{"compound": "LuNiAl2", "space_group": "Cmcm", "method": "DFT-r2SCAN", "unit cell volume [Å³]": 267.8, "number of formula units Z": 4}